Simulation summary

Within r²SCAN, CaYCuS3 [P21/m] is found to have an effective mass of electrons along the crystallographic b axis of 0.33 m0 and a me* along a of 0.41 m0.
Within PBEsol, Zr2MoN2 [I4/mmm] is found to have a ΔEf of -1.37 eV/atom.